According to r2SCAN meta-GGA, orthorhombic MoPd4Pt3 [No. 59] has a field gradient Vzz (Mo) of -2.52 ×10²¹ V/m², a field gradient's asymmetry (Mo) of 0.42, a quadrupole coupling size (Mo) of 1.34 MHz and a highest NQR line (Mo) of 0.390 MHz.
According to r2SCAN meta-GGA, monoclinic RhPd2Pt6 [No. 12] has a field gradient Vzz (Rh) of 5.42 ×10²¹ V/m² and a field gradient's asymmetry (Rh) of 0.03.
At the r2SCAN meta-GGA level, monoclinic MgPt3B [No. 5] shows a field gradient Vzz (B) of 0.75 ×10²¹ V/m², a field gradient's asymmetry (B) of 0.93, a quadrupole coupling size (B) of 0.736 MHz and a highest NQR line (B) of 0.418 MHz.
According to r2SCAN meta-GGA, monoclinic La2MnZrS6 [No. 14] has a field gradient Vzz (La) of -8.53 ×10²¹ V/m², a field gradient's asymmetry (La) of 0.29, a quadrupole coupling size (La) of 42.5 MHz, a highest NQR line (La) of 9.03 MHz, a field gradient Vzz (Mn) of 2.20 ×10²¹ V/m² and a field gradient's asymmetry (Mn) of 0.57.